Computed values

Q: What does TASK give for Cd2 Mg1 Se3 (Imm2)?
A: The excess of the minimum direct energy gap over Eg (DFT, TASK functional) is 0.00 eV.

Q: What does TASK give for AgZn2AlSe4 (I-4)?
A: The excess of the minimum direct energy gap over Eg (DFT, TASK functional) is 0.00 eV.

Task: estimate the TASK result for MgBeSe2 (P3m1).
Answer: excess of the minimum direct energy gap over Eg (DFT, TASK functional) 0.30 eV

Task: estimate the TASK result for AlN (Fm-3m).
Answer: excess of the minimum direct energy gap over Eg (DFT, TASK functional) 0.98 eV